First-principles data

DFT-r2SCAN predicts that Ba3Tl2P4 [C2/c] has a volume of the unit cell (Z = 4) of 1121 Å³ and a volume per atom of 31.14 Å³.